Computed values

Rb4CdU3O12 (Im-3m) by r2SCAN shifted to the HSE06 gap + spin-orbit coupling → refractive index at long wavelengths 2.01, electronic permittivity 4.03, refractive index at 589 nm 2.07, Abbe number 23, onset of direct absorption at 1 per μm 3.57 eV, computed onset above band gap 0.13 eV
Sr3ScP3 (Pnma) by r2SCAN+rVV10 shifted to the HSE06 gap → refractive index at long wavelengths 2.69, electronic permittivity 7.26, refractive index at 589 nm 3.34, birefringence at long wavelengths 0.076, birefringence at 589 nm 0.211, onset of direct absorption at 1 per μm 2.11 eV
Na2CuNiF6 (P21/c) by r2SCAN+U shifted to the HSE06 gap → refractive index at long wavelengths 1.47, electronic permittivity 2.16, refractive index at 589 nm 1.48, birefringence at long wavelengths 0.046, birefringence at 589 nm 0.052, Abbe number 55
Ce2Hf2O5Se2 (I4/mmm) by r2SCAN shifted to the HSE06 gap → refractive index at long wavelengths 2.18, electronic permittivity 4.77, refractive index at 589 nm 2.28, birefringence at long wavelengths 0.073, birefringence at 589 nm 0.178, onset of direct absorption at 1 per μm 2.32 eV
ordered TiI0.5Br0.5Cl (Pmn21) by r2SCAN+U+rVV10 shifted to the HSE06 gap → refractive index at long wavelengths 1.96, electronic permittivity 3.85, refractive index at 589 nm 2.04, birefringence at long wavelengths 0.100, birefringence at 589 nm 0.165, onset of direct absorption at 1 per μm 2.71 eV
NaCrGe2Cl8 (P-1) by r2SCAN+U+rVV10 shifted to the HSE06 gap → refractive index at long wavelengths 2.01, electronic permittivity 4.03, refractive index at 589 nm 2.10, birefringence at long wavelengths 0.126, birefringence at 589 nm 0.185, Abbe number 12
K2HfBr2Cl4 (C2/m) by r2SCAN+rVV10 shifted to the HSE06 gap → refractive index at long wavelengths 1.79, electronic permittivity 3.21, refractive index at 589 nm 1.83, birefringence at long wavelengths 0.043, birefringence at 589 nm 0.051, Abbe number 29
RbNa2MnCl6 (P1) by r2SCAN+U+rVV10 shifted to the HSE06 gap → refractive index at long wavelengths 1.75, electronic permittivity 3.07, refractive index at 589 nm 1.81, birefringence at long wavelengths 0.154, birefringence at 589 nm 0.288, onset of direct absorption at 1 per μm 1.79 eV
perovskite lanthanum titanium oxynitride (Imma) by r2SCAN shifted to the HSE06 gap → refractive index at long wavelengths 2.74, electronic permittivity 7.52, refractive index at 589 nm 3.20, birefringence at long wavelengths 0.504, birefringence at 589 nm 0.866, onset of direct absorption at 1 per μm 2.16 eV
rubidium hexachlorotechnetate(IV) (Rb2TcCl6) (Fm-3m) by r2SCAN+rVV10 shifted to the HSE06 gap → refractive index at long wavelengths 1.88, electronic permittivity 3.54, refractive index at 589 nm 1.95, Abbe number 17, onset of direct absorption at 1 per μm 3.50 eV, computed onset above band gap 0.37 eV
Ba2Zn2P2O (C2/m) by r2SCAN shifted to the HSE06 gap → refractive index at long wavelengths 2.75, electronic permittivity 7.56, refractive index at 589 nm 3.11, birefringence at long wavelengths 0.223, birefringence at 589 nm 0.375, onset of direct absorption at 1 per μm 2.17 eV
Cs2SnBr2F4 (I4/mmm) by r2SCAN+rVV10 shifted to the HSE06 gap → refractive index at long wavelengths 1.65, electronic permittivity 2.73, refractive index at 589 nm 1.67, birefringence at long wavelengths 0.105, birefringence at 589 nm 0.119, Abbe number 44
Cu2FeInS4 (I-42m) by r2SCAN shifted to the HSE06 gap → refractive index at long wavelengths 3.10, electronic permittivity 9.59, refractive index at 589 nm 4.30, birefringence at long wavelengths 0.210, birefringence at 589 nm 0.739, onset of direct absorption at 1 per μm 1.45 eV
Ba2Co9O14 (R-3) by r2SCAN+U shifted to the HSE06 gap → refractive index at long wavelengths 2.34, electronic permittivity 5.47, refractive index at 589 nm 2.48, birefringence at long wavelengths 0.007, birefringence at 589 nm 0.009, Abbe number 11
Ba2Ti3Se8 (C2/m) by r2SCAN+rVV10 shifted to the HSE06 gap → refractive index at long wavelengths 3.15, electronic permittivity 9.90, refractive index at 589 nm 3.12, birefringence at long wavelengths 0.503, birefringence at 589 nm 0.630, onset of direct absorption at 1 per μm 1.13 eV
C24H26N4O4 (P-1) by r2SCAN+rVV10 shifted to the HSE06 gap → refractive index at long wavelengths 1.81, electronic permittivity 3.29, refractive index at 589 nm 1.91, birefringence at long wavelengths 0.556, birefringence at 589 nm 0.742, onset of direct absorption at 1 per μm 3.34 eV
ordered Ba0.5Ca0.5TiN2 (P4mm) by r2SCAN shifted to the HSE06 gap → refractive index at long wavelengths 2.65, electronic permittivity 7.01, refractive index at 589 nm 2.88, birefringence at long wavelengths 0.057, birefringence at 589 nm 0.027, onset of direct absorption at 1 per μm 1.95 eV
Ba3PdAl10O20 (C2/m) by r2SCAN shifted to the HSE06 gap → refractive index at long wavelengths 1.78, electronic permittivity 3.16, refractive index at 589 nm 1.81, birefringence at long wavelengths 0.054, birefringence at 589 nm 0.063, Abbe number 35
Li4CuAt5 (R3m) by r2SCAN+rVV10 shifted to the HSE06 gap → refractive index at long wavelengths 1.99, electronic permittivity 3.98, refractive index at 589 nm 2.09, birefringence at long wavelengths 0.035, birefringence at 589 nm 0.081, onset of direct absorption at 1 per μm 2.49 eV
scandium(III) sulfide (Sc2S3) (Fddd) by r2SCAN shifted to the HSE06 gap → refractive index at long wavelengths 2.61, electronic permittivity 6.83, refractive index at 589 nm 2.87, birefringence at long wavelengths 0.014, birefringence at 589 nm 0.006, onset of direct absorption at 1 per μm 2.80 eV
CeEuAgTe3 (Cmcm) by r2SCAN+rVV10 shifted to the HSE06 gap → refractive index at long wavelengths 2.83, electronic permittivity 7.99, refractive index at 589 nm 2.77, birefringence at long wavelengths 0.075, birefringence at 589 nm 0.031, onset of direct absorption at 1 per μm 1.53 eV
C7H3F3O2 (P21/c) by r2SCAN+rVV10 shifted to the HSE06 gap → refractive index at long wavelengths 1.75, electronic permittivity 3.05, refractive index at 589 nm 1.79, birefringence at long wavelengths 0.345, birefringence at 589 nm 0.394, Abbe number 20
Cs2MoO2S2 (P21/c) by r2SCAN+rVV10 shifted to the HSE06 gap → refractive index at long wavelengths 2.00, electronic permittivity 4.01, refractive index at 589 nm 2.10, birefringence at long wavelengths 0.203, birefringence at 589 nm 0.298, Abbe number 12
BaBiBS4 (C2/m) by r2SCAN shifted to the HSE06 gap + spin-orbit coupling → refractive index at long wavelengths 2.50, electronic permittivity 6.24, refractive index at 589 nm 2.75, birefringence at long wavelengths 0.450, birefringence at 589 nm 0.703, onset of direct absorption at 1 per μm 2.69 eV